DFT results

ordered Ga0.5Al0.5P [P-4m2], nickel substitutional on gallium by r2SCAN with HSE06 band edges → no-phonon line energy for electron trapping by the defect in charge state 0 1.33 eV, lattice reorganization energy λ (e⁻ capture, initial q = 0) 0.28 eV, average phonon energy for electron capture in charge state 0 29 meV, lower-bound Huang-Rhys factor for capture of an electron by the defect with charge 0 9.8, classical activation energy for non-radiative electron capture by a centre of charge 0 0.96 eV, free-to-bound emission peak (radiative electron capture, initial q = 0) 1.04 eV
CdZn4Te4Se [Imm2], selenium vacancy by r2SCAN+rVV10 with HSE06 band edges → no-phonon line energy for electron trapping by the defect in charge state +2 1.12 eV, lattice reorganization energy λ (e⁻ capture, initial q = +2) 0.93 eV, average phonon energy for electron capture in charge state +2 7 meV, lower-bound Huang-Rhys factor for capture of an electron by the defect with charge +2 134.8, classical activation energy for non-radiative electron capture by a centre of charge +2 0.01 eV
high-temperature La2WO6, tungsten vacancy, Wyck. 2a, frac. coords. 0 0.25 0.52 by r2SCAN with HSE06 band edges → no-phonon line energy for electron trapping by the defect in charge state -3 2.18 eV, lattice reorganization energy λ (e⁻ capture, initial q = -3) 1.87 eV, average phonon energy for electron capture in charge state -3 51 meV, lower-bound Huang-Rhys factor for capture of an electron by the defect with charge -3 36.7, classical activation energy for non-radiative electron capture by a centre of charge -3 0.01 eV
Mg4ZrN4 [P-1], aluminum substitutional on zirconium by r2SCAN with HSE06 band edges → no-phonon line energy for electron trapping by the defect in charge state 0 1.61 eV, lattice reorganization energy λ (e⁻ capture, initial q = 0) 0.60 eV, average phonon energy for electron capture in charge state 0 60 meV, lower-bound Huang-Rhys factor for capture of an electron by the defect with charge 0 9.9, classical activation energy for non-radiative electron capture by a centre of charge 0 0.43 eV, free-to-bound emission peak (radiative electron capture, initial q = 0) 1.01 eV
rhombohedral BTO [R3m], iron in an interstitial position by r2SCAN with HSE06 band edges → zero-phonon line (ZPL) for hole capture at q = +2 2.49 eV, relaxation energy E_rel (hole capture, initial charge +2) 0.98 eV, average phonon energy for hole capture in charge state +2 67 meV, lower limit on the Huang–Rhys factor for hole capture by a center of charge +2 14.7, photoluminescence peak energy for radiative recombination of a valence-band hole with the defect in charge state +2 1.51 eV
tetragonal sodium borohydride [P42/nmc], germanium substitutional on boron by r2SCAN with HSE06 band edges → zero-phonon line (ZPL) for hole capture at q = -1 4.92 eV, average phonon energy for hole capture in charge state -1 86 meV, lower limit on the Huang–Rhys factor for hole capture by a center of charge -1 15.8, classical barrier ΔEb for non-radiative hole capture in the -1 charge state 2.34 eV, photoluminescence peak energy for radiative recombination of a valence-band hole with the defect in charge state -1 3.56 eV
AlF3 [Cmcm], interstitial Al by r2SCAN with HSE06 band edges → no-phonon line energy for electron trapping by the defect in charge state +3 5.54 eV, lattice reorganization energy λ (e⁻ capture, initial q = +3) 3.14 eV, free-to-bound emission peak (radiative electron capture, initial q = +3) 2.40 eV, FWHM at 300 K of the luminescence from electron capture by a centre of charge +3 1.00 eV
ferroelectric orthorhombic zirconium dioxide, potassium substitutional on zirconium by r2SCAN with HSE06 band edges → no-phonon line energy for electron trapping by the defect in charge state -2 3.88 eV, lattice reorganization energy λ (e⁻ capture, initial q = -2) 1.39 eV, average phonon energy for electron capture in charge state -2 64 meV, lower-bound Huang-Rhys factor for capture of an electron by the defect with charge -2 21.8, classical activation energy for non-radiative electron capture by a centre of charge -2 1.12 eV, free-to-bound emission peak (radiative electron capture, initial q = -2) 2.49 eV
MgHf2O5 [Cmcm], interstitial magnesium by r2SCAN with HSE06 band edges (remark: further charges may be stable) → zero-phonon line (ZPL) for hole capture at q = 0 5.37 eV, relaxation energy E_rel (hole capture, initial charge 0) 1.19 eV, average phonon energy for hole capture in charge state 0 58 meV, lower limit on the Huang–Rhys factor for hole capture by a center of charge 0 20.6, classical barrier ΔEb for non-radiative hole capture in the 0 charge state 3.67 eV, photoluminescence peak energy for radiative recombination of a valence-band hole with the defect in charge state 0 4.18 eV
Ba2InO3F [P4/nmm], In on Ba's site, site 2c at 0.25 0.25 0.38 by r2SCAN with HSE06 band edges (remark: further charges may be stable) → zero-phonon line (ZPL) for hole capture at q = -1 2.06 eV, relaxation energy E_rel (hole capture, initial charge -1) 1.25 eV, average phonon energy for hole capture in charge state -1 38 meV, lower limit on the Huang–Rhys factor for hole capture by a center of charge -1 33.2, classical barrier ΔEb for non-radiative hole capture in the -1 charge state 0.13 eV, photoluminescence peak energy for radiative recombination of a valence-band hole with the defect in charge state -1 0.80 eV
fergusonite yttrium niobate [C2/c], yttrium vacancy by r2SCAN with HSE06 band edges (remark: further charges may be stable) → no-phonon line energy for electron trapping by the defect in charge state 0 3.82 eV, lattice reorganization energy λ (e⁻ capture, initial q = 0) 1.59 eV, average phonon energy for electron capture in charge state 0 66 meV, lower-bound Huang-Rhys factor for capture of an electron by the defect with charge 0 24.1, classical activation energy for non-radiative electron capture by a centre of charge 0 0.78 eV, free-to-bound emission peak (radiative electron capture, initial q = 0) 2.23 eV
GaAlTe3 [Cc], interstitial Te by r2SCAN+rVV10 with HSE06 band edges → no-phonon line energy for electron trapping by the defect in charge state +1 1.07 eV, lattice reorganization energy λ (e⁻ capture, initial q = +1) 0.18 eV, free-to-bound emission peak (radiative electron capture, initial q = +1) 0.89 eV, FWHM at 300 K of the luminescence from electron capture by a centre of charge +1 0.24 eV
SrZnAsF [P4/nmm], oxygen substitutional on arsenic by r2SCAN with HSE06 band edges (remark: further charges may be stable) → zero-phonon line (ZPL) for hole capture at q = -1 0.95 eV, classical barrier ΔEb for non-radiative hole capture in the -1 charge state 0.06 eV
KTaS5 [P21/c], F on S's site, site 4e at 0.45 0.08 0.05 by r2SCAN with HSE06 band edges → zero-phonon line (ZPL) for hole capture at q = 0 1.26 eV
X2 phase YSO, silicon vacancy by r2SCAN with HSE06 band edges → no-phonon line energy for electron trapping by the defect in charge state -3 3.38 eV, lattice reorganization energy λ (e⁻ capture, initial q = -3) 1.00 eV, average phonon energy for electron capture in charge state -3 57 meV, lower-bound Huang-Rhys factor for capture of an electron by the defect with charge -3 17.6, classical activation energy for non-radiative electron capture by a centre of charge -3 1.43 eV, free-to-bound emission peak (radiative electron capture, initial q = -3) 2.38 eV
Zn4(P2S6)3 [C2/m], Cl on S's site, site 8j at 0.08 0.35 0.34 by r2SCAN+rVV10 with HSE06 band edges → zero-phonon line (ZPL) for hole capture at q = 0 1.49 eV, relaxation energy E_rel (hole capture, initial charge 0) 1.03 eV, average phonon energy for hole capture in charge state 0 22 meV, lower limit on the Huang–Rhys factor for hole capture by a center of charge 0 47.1, classical barrier ΔEb for non-radiative hole capture in the 0 charge state 0.05 eV
Li2SrGeS4 [I-42m], antimony substitutional on germanium by r2SCAN with HSE06 band edges → zero-phonon line (ZPL) for hole capture at q = 0 2.13 eV, relaxation energy E_rel (hole capture, initial charge 0) 0.66 eV, average phonon energy for hole capture in charge state 0 38 meV, lower limit on the Huang–Rhys factor for hole capture by a center of charge 0 17.3, classical barrier ΔEb for non-radiative hole capture in the 0 charge state 0.82 eV, photoluminescence peak energy for radiative recombination of a valence-band hole with the defect in charge state 0 1.47 eV
K2Cd(SeO3)2 [R-3m], nitrogen substitutional on oxygen by r2SCAN with HSE06 band edges → no-phonon line energy for electron trapping by the defect in charge state 0 3.21 eV, lattice reorganization energy λ (e⁻ capture, initial q = 0) 0.97 eV, average phonon energy for electron capture in charge state 0 56 meV, lower-bound Huang-Rhys factor for capture of an electron by the defect with charge 0 17.4, classical activation energy for non-radiative electron capture by a centre of charge 0 1.29 eV, free-to-bound emission peak (radiative electron capture, initial q = 0) 2.24 eV
wolframite-type gallium tantalate [P2/c], magnesium substitutional on gallium by DD-RSH-CAM → no-phonon line energy for electron trapping by the defect in charge state 0 4.64 eV, lattice reorganization energy λ (e⁻ capture, initial q = 0) 1.67 eV, average phonon energy for electron capture in charge state 0 56 meV, lower-bound Huang-Rhys factor for capture of an electron by the defect with charge 0 29.9, classical activation energy for non-radiative electron capture by a centre of charge 0 1.32 eV, free-to-bound emission peak (radiative electron capture, initial q = 0) 2.97 eV
YBiSe3 [P21/m], bismuth vacancy by r2SCAN+rVV10 with HSE06 band edges → zero-phonon line (ZPL) for hole capture at q = 0 1.05 eV, relaxation energy E_rel (hole capture, initial charge 0) 0.94 eV, average phonon energy for hole capture in charge state 0 8 meV, lower limit on the Huang–Rhys factor for hole capture by a center of charge 0 113.0, classical barrier ΔEb for non-radiative hole capture in the 0 charge state 0.00 eV
Pb2ZrTiO6 (PZT 50/50) [R3m], ruthenium substitutional on titanium by hybrid DFT (HSE06) → zero-phonon line (ZPL) for hole capture at q = -1 2.06 eV, relaxation energy E_rel (hole capture, initial charge -1) 0.79 eV, average phonon energy for hole capture in charge state -1 71 meV, classical barrier ΔEb for non-radiative hole capture in the -1 charge state 0.51 eV, photoluminescence peak energy for radiative recombination of a valence-band hole with the defect in charge state -1 1.27 eV, emission bandwidth at 300 K for hole capture by a center of charge -1 0.60 eV
YScO2Se [P21/m], oxygen vacancy, Wyckoff 2e, x = 0.97, y = 0.25, z = 0.1 by r2SCAN with HSE06 band edges (remark: further charges may be stable) → zero-phonon line (ZPL) for hole capture at q = +1 1.87 eV, average phonon energy for hole capture in charge state +1 44 meV, classical barrier ΔEb for non-radiative hole capture in the +1 charge state 0.11 eV
PtP2O6 [Pmna], interstitial oxygen by r2SCAN with HSE06 band edges (remark: further charges may be stable) → zero-phonon line (ZPL) for hole capture at q = -2 2.72 eV, relaxation energy E_rel (hole capture, initial charge -2) 0.83 eV, photoluminescence peak energy for radiative recombination of a valence-band hole with the defect in charge state -2 1.89 eV
Si2ON2 [Cmc21], As on Si's site by r2SCAN with HSE06 band edges (remark: further charges may be stable) → zero-phonon line (ZPL) for hole capture at q = -1 3.53 eV, relaxation energy E_rel (hole capture, initial charge -1) 1.28 eV, average phonon energy for hole capture in charge state -1 72 meV, lower limit on the Huang–Rhys factor for hole capture by a center of charge -1 17.8, classical barrier ΔEb for non-radiative hole capture in the -1 charge state 0.99 eV, photoluminescence peak energy for radiative recombination of a valence-band hole with the defect in charge state -1 2.25 eV